First-principles data

| formula | space group | case | method | remark | result |
|---|---|---|---|---|---|
| TiFeP | Pnma | aluminum dissolved at low concentration | r2SCAN | it replaces P; with a chemical potential of -2.33 eV for the replaced atom | dissolution energy from the elemental solute -0.01 eV |
| Zr2Se | P63/mmc | S substituting for Se, 1 in 8 | r2SCAN | - | electronic DOS in a window of about ±0.4 eV centered on the Fermi energy 0.566 states/eV per atom |
| BaS₃ (barium trisulfide) | P4̄2₁m | P atom occupying a S lattice site, site 2c at 0 0.5 0.21 | r²SCAN+rVV10 with HSE06 band edges | - | donor level (+1/0) above Ev 0.62 eV; donor level (+1/0) below Ec 1.85 eV; acceptor level (0/-1) above Ev 1.05 eV; acceptor level (0/-1) below Ec 1.42 eV |
| ScNiZn | Cmcm | - | r2SCAN | - | density of states at the Fermi level 0.57 per eV per atom |
| Mg4Ag5Zn | P4/mmm | - | r2SCAN | - | Ag 4d projected DOS at the Fermi level (states/eV per Ag atom) 0.027; Zn 3d projected DOS at the Fermi level (states/eV per Zn atom) 0.004 |
| CaRu₂GeAs | I4mm | - | r2SCAN | - | lightness (L*) 73; a* value 0.00; CIE b* 6; C* value in CIELAB color space 6 |
| HfO₂ (hafnium dioxide) | Pca2₁ | Sc atom occupying a Hf lattice site | PBE0 | the host may rearrange around Sc_Hf(+1) | donor level (+1/0) above Ev 0.89 eV |
| Na2CdSnCl6 | R3 | neutral Sn-on-Na antisite (site 2 of 2), 30-atom cell | DD-RSH-CAM | doubtful: the cell may not be fully relaxed | calculated largest spacing between adjacent energy levels near the Fermi level 3.007 eV; maximum site-projected spin moment 0.302 Bohr magnetons |
| Pd₃Ag₄Bi | I4/mmm | - | r2SCAN | - | nearest-neighbour bond length d(Pd–Ag) 2.81 Å; nearest-neighbour bond length d(Pd–Bi) 2.89 Å |
| amorphous Ge₀.₂₃Te₀.₇₇ | - | - | r²SCAN+rVV10 | a learned potential made the glass; this method failed its lab check; its conductivities tend to be low | Allen-Feldman thermal conductivity at 300 K 0.125 W/mK; thermal diffusivity at 300 K 0.109 mm²/s |
| Ta₂Nb₃W₂ | C2/m | - | r2SCAN | - | density of states at the Fermi level 1.00 per eV per atom |
| CoAl₂S₄ | Fd3̄m | - | r2SCAN | - | hull distance 0.0 meV per atom; E_coh 4.44 eV/atom; mass density 3.23 g cm⁻³ |